First-principles data

(010)-oriented Pb2Pt3Se2 surface (space group Cmcm), PtSe2 termination above Pb | r2SCAN | half the trace of the surface stress tensor (tensile positive): 0.0 N/m
(001)-oriented ZnBaS2 surface (space group Pnma), S termination above Ba | r2SCAN+rVV10 | half the trace of the surface stress tensor (tensile positive): 0.0 N/m
(100)-oriented ZnCd7Te8 surface (space group F-43m), a half layer of Cd termination above 4 Te | r2SCAN+rVV10 | half the trace of the surface stress tensor (tensile positive): 0.1 N/m
(110)-oriented BiIn2As surface (space group I-42d), In termination above BiAs | r2SCAN+rVV10 | half the trace of the surface stress tensor (tensile positive): 0.6 N/m
(010)-oriented Pd3Ge surface (space group Cmcm), Pd termination above 2 Pd | r2SCAN | half the trace of the surface stress tensor (tensile positive): 1.1 N/m
(10-11)-oriented As2Se3 surface (space group P-3m1), As termination above 3 Se | r2SCAN+rVV10 | half the trace of the surface stress tensor (tensile positive): 0.3 N/m
Cu4HfTe4 (space group I-42m), (001) surface, ending in Cu over 2 Te | r2SCAN+rVV10 | half the trace of the surface stress tensor (tensile positive): 0.1 N/m
(110)-oriented fergusonite NbLuO4 surface, LuO termination above O | r2SCAN | half the trace of the surface stress tensor (tensile positive): 1.4 N/m